Calculated properties

With r2SCAN, we obtain for monoclinic AuAs₄ (#14) a 5d-projected local density of states at the Fermi level per eV per gold atom of 0.20, a 4s-projected local density of states at the Fermi level per eV per arsenic atom of 0.042 and a 4p-projected local density of states at the Fermi level per eV per arsenic atom of 0.23. With r2SCAN, we obtain for Zr2FeIr (Fm-3m) a 4d-projected local density of states at the Fermi level per eV per zirconium atom of 0.43, a 3d-projected local density of states at the Fermi level per eV per iron atom of 0.31 and a 5d-projected local density of states at the Fermi level per eV per iridium atom of 0.21. With r2SCAN, we obtain for orthorhombic HfTiAs (#62) a 5d-projected local density of states at the Fermi level per eV per hafnium atom of 0.54, a 3d-projected local density of states at the Fermi level per eV per titanium atom of 1.16, a 4s-projected local density of states at the Fermi level per eV per arsenic atom of 0.009 and a 4p-projected local density of states at the Fermi level per eV per arsenic atom of 0.055. Calculations on tetragonal Nb₃Mn₃C (#109) with r2SCAN yield a 4d-projected local density of states at the Fermi level per eV per niobium atom of 0.49, a 3d-projected local density of states at the Fermi level per eV per manganese atom of 0.35 and a 2p-projected local density of states at the Fermi level per eV per carbon atom of 0.084. Calculations on hexagonal Mg₂RuGa₃ (#194) with r2SCAN yield a 4d-projected local density of states at the Fermi level per eV per ruthenium atom of 1.01, a 4s-projected local density of states at the Fermi level per eV per gallium atom of 0.059 and a 4p-projected local density of states at the Fermi level per eV per gallium atom of 0.48. With r2SCAN, we obtain for tetragonal Zr₂VAg (#123) a 4d-projected local density of states at the Fermi level per eV per zirconium atom of 0.91, a 3d-projected local density of states at the Fermi level per eV per vanadium atom of 0.58 and a 4d-projected local density of states at the Fermi level per eV per silver atom of 0.075. Calculations on tetragonal Zr₂P₃S (#99) with r2SCAN yield a 4d-projected local density of states at the Fermi level per eV per zirconium atom of 0.25, a 3p-projected local density of states at the Fermi level per eV per phosphorus atom of 0.12 and a 3p-projected local density of states at the Fermi level per eV per sulfur atom of 0.057. Calculations on orthorhombic AgBi₃O₆ (#36) with r2SCAN yield a 4d-projected local density of states at the Fermi level per eV per silver atom of 0.11, a 6s-projected local density of states at the Fermi level per eV per bismuth atom of 0.12, a 6p-projected local density of states at the Fermi level per eV per bismuth atom of 0.015 and a 2p-projected local density of states at the Fermi level per eV per oxygen atom of 0.18. Calculations on orthorhombic TaNb₃W₄ (#47) with r2SCAN yield a 5d-projected local density of states at the Fermi level per eV per tantalum atom of 0.50, a 4d-projected local density of states at the Fermi level per eV per niobium atom of 0.49 and a 5d-projected local density of states at the Fermi level per eV per tungsten atom of 0.65. With r2SCAN, we obtain for YScHf2As4 (P2/m) a 4d-projected local density of states at the Fermi level per eV per yttrium atom of 0.38, a 3d-projected local density of states at the Fermi level per eV per scandium atom of 0.56, a 5d-projected local density of states at the Fermi level per eV per hafnium atom of 0.81, a 4s-projected local density of states at the Fermi level per eV per arsenic atom of 0.007 and a 4p-projected local density of states at the Fermi level per eV per arsenic atom of 0.11. Calculations on BaCuZn (P63/mmc) with r2SCAN yield a 5d-projected local density of states at the Fermi level per eV per barium atom of 1.03, a 3d-projected local density of states at the Fermi level per eV per copper atom of 0.062 and a 3d-projected local density of states at the Fermi level per eV per zinc atom of 0.005. Calculations on triclinic CaLa₃Ru (#1) with r2SCAN yield a 3d-projected local density of states at the Fermi level per eV per calcium atom of 0.56, a 5d-projected local density of states at the Fermi level per eV per lanthanum atom of 1.03, a 4f-projected local density of states at the Fermi level per eV per lanthanum atom of 0.082 and a 4d-projected local density of states at the Fermi level per eV per ruthenium atom of 0.26.